Computed values

MACE-MPA-0 (machine-learned potential) gives Sc2BiSbO8 (Immm) a K0 of 162 GPa.
r2SCAN+rVV10 predicts that Ba2SrBi2 (Ibam) has an atomic volume of 46.0 A^3/atom.
PBEsol gives Hf2Ni2Au (P4/mbm) an atomic volume of 15.6 A^3/atom.
r²SCAN predicts that Mn4As3P (Pmm2) has a P 3p orbital occupancy per atom of 4.0 and a DOS-weighted average of E − EF over occupied P 3p states of -3.84 eV.
r²SCAN predicts that SrGd2O4 (Pnma) has a theoretical Eg (direct) of 3.98 eV.
r²SCAN gives the (10-10) surface of YRh3 (P63/mmc) a surface energy per unit area of 1.95 J/m^2.
r²SCAN predicts that Hf2Rh3Al9 (C2/c) has an avg. Bader vol. (Hf) of 16.0 Å³, an avg. Bader vol. (Rh) of 33.5 Å³ and an avg. Bader vol. (Al) of 9.4 Å³.
r2SCAN+U predicts that Sr2FeIrO6 (P21/c) has a nearest-neighbour Ir–O distance of 1.96 Å, a nearest-neighbour Fe–O distance of 2.00 Å and a nearest-neighbour Sr–O distance of 2.56 Å.